DFT results

C14H22N2Sn (space group Cmcm) by r²SCAN + spin-orbit coupling => valence spin splitting 0.00 meV, valence spin splitting coefficient α 0.00 eV Å, conduction spin splitting 0.00 meV, conduction spin splitting coefficient α 0.00 eV Å
Ba5 Sb4 (space group No. 64) by r²SCAN + spin-orbit coupling => valence spin splitting 0.00 meV, valence spin splitting coefficient α 0.00 eV Å, conduction spin splitting 0.00 meV, conduction spin splitting coefficient α 0.00 eV Å
Na2 O5 Si2 (space group No. 14) by r²SCAN + spin-orbit coupling => valence spin splitting 0.00 meV, valence spin splitting coefficient α 0.00 eV Å, conduction spin splitting 0.00 meV, conduction spin splitting coefficient α 0.00 eV Å
Se3 Tl2 (space group No. 15) by r²SCAN + spin-orbit coupling => valence spin splitting 0.00 meV, valence spin splitting coefficient α 0.00 eV Å, conduction spin splitting 0.00 meV, conduction spin splitting coefficient α 0.00 eV Å